tetragonal Sc<sub>4</sub>AsS<sub>4</sub> (I4/m) was studied in r²SCAN, where its ρ<sub>ph</sub>(300 K) along the best-conducting direction (r2SCAN, SOC-corrected where applicable) equals 33.97 uOhm cm.
tetragonal Ti<sub>4</sub>ScN<sub>4</sub> (I4/m) (spin-orbit: if heavy) was studied in r²SCAN, where its ρ<sub>ph</sub>(300 K) along the best-conducting direction (r2SCAN, SOC-corrected where applicable) equals 16.50 uOhm cm, its resistivity along the most resistive direction divided by that along the least resistive (r²SCAN, any spin-orbit correction included) equals 1.91, its electron-phonon resistivity at 77 K in the Ziman approximation equals 1.16 uOhm cm, its relative increase in electron-phonon resistivity with temperature at room temperature in r²SCAN (spin-orbit correction included, if any) equals 0.484 % per K, its r2SCAN Drude scattering time τ of electrons at room temperature, including any SOC correction equals 14.4 fs and its ħω_p (r2SCAN, incl. any SOC correction) equals 3.75 eV.
cubic InMg<sub>3</sub>N (Pm-3m) was studied in r²SCAN, where its ρ<sub>ph</sub>(300 K) along the best-conducting direction (r2SCAN, SOC-corrected where applicable) equals 11.94 uOhm cm.